Computed values

Compound, Space group, Method, Result
Ba₂SrB₂O₆, C2/m, SevenNet-0 (machine-learned potential), unit cell volume 335.2 Å³; number of formula units Z 2
Al4TeSe2S, Cm, revPBE, unit cell volume (16 atoms) 415.2 Å³
MgCdIn4O8, F-43m, r2SCAN, unit cell volume 748.8 Å³; number of formula units Z 4
Sc2AlSe, R-3m, SevenNet-l3i5 (machine-learned potential), unit cell volume (hexagonal axes) 257.1 Å³; number of atoms in the cell 12; volume per atom 21.42 Å³
LaCo₂GeSi, I4mm, r2SCAN, unit cell volume (10 atoms) 167.6 Å³; volume per atom 16.76 Å³
CaSmAlO₄, I4mm, r2SCAN+rVV10, unit cell volume 159.6 Å³; number of atoms in the cell 14; volume per atom 11.40 Å³
La2Ru2PbSi, P4mm, HSE06, unit cell volume 141.8 Å³; number of atoms in the cell 6; volume per atom 23.63 Å³
MgHf₄In₅, P4/mmm, r2SCAN+D3(BJ), unit cell volume (Z = 1) 211.8 Å³
Ni₃PdTe₈, C2/m, PBEsol, unit cell volume 535.9 Å³; number of formula units Z 2; volume per atom 22.33 Å³
CsCu₂IBr₂, Cmcm, r2SCAN, unit cell volume (Z = 4) 752.2 Å³; volume per atom 31.34 Å³
Cd2SeTe, P3m1, PET-MAD-S 1.6 (machine-learned potential), unit cell volume 128.2 Å³; number of atoms in the cell 4
Sn₃C₅, P4̄3m, MS0, unit cell volume (Z = 1) 103.4 Å³
PbGe₃Te₁₂, I4/mmm, PBEsol, unit cell volume 949.7 Å³; number of formula units Z 2
TiNbPd₂, P4/mmm, HSE06, unit cell volume 62.30 Å³; number of formula units Z 1; volume per atom 15.58 Å³
GaBN₂, Pmm2, rev-vdW-DF2, unit cell volume 91.27 Å³; number of atoms in the cell 8
Nb₄V₂Mo₃, P3̄m1, r2SCAN, unit cell volume 145.8 Å³; number of atoms in the cell 9
Cu₃N, Pm3̄m, HISS, unit cell volume (Z = 1) 55.23 Å³; volume per atom 13.81 Å³
Y₃Au₃Bi₄, I4̄3d, r2SCAN+rVV10, unit cell volume (Z = 4) 1018 Å³; volume per atom 25.46 Å³
AuS₂O₆F₂, P1̄, r2SCAN+rVV10, unit cell volume (Z = 1) 155.5 Å³
Zr₂Ti₂As₃, I2₁3, r2SCAN, unit cell volume 502.0 Å³; number of formula units Z 4; volume per atom 17.93 Å³
Au₂In₄Pb, I4mm, PBEsol, unit cell volume 325.0 Å³; number of atoms in the cell 14
SrYLuF₈, C2, HSE06, unit cell volume 290.5 Å³; number of atoms in the cell 22
InAuO, Cmme, r2SCAN, unit cell volume 244.0 Å³; number of atoms in the cell 12; volume per atom 20.33 Å³
Cs2NdTbTe4, Pmma, r2SCAN, unit cell volume 655.2 Å³; number of formula units Z 2
AuGaF4, Cmmm, PBE+D3(BJ), unit cell volume 182.2 Å³; number of atoms in the cell 12
CuAl₃, P4/mmm, r2SCAN, unit cell volume (4 atoms) 58.24 Å³
Au₂TlP₂, Cmcm, r2SCAN+rVV10, unit cell volume 417.6 Å³; number of atoms in the cell 20
emplectite (CuBiS₂), -, MACE-MPA-0 (machine-learned potential), unit cell volume 361.5 Å³; number of formula units Z 4; volume per atom 22.60 Å³
Ge₂Sn₂Se₃Te, P4mm, PBEsol, unit cell volume 202.2 Å³; number of formula units Z 1; volume per atom 25.27 Å³
Mg₂CdHgSeTe₃, Pm, HSE06, unit cell volume (8 atoms) 261.8 Å³; volume per atom 32.72 Å³
YNaS₂, P2/m, r2SCAN, unit cell volume (Z = 2) 192.3 Å³
Pd₂BiTe, P6̄m2, r2SCAN, unit cell volume 88.83 Å³; number of atoms in the cell 4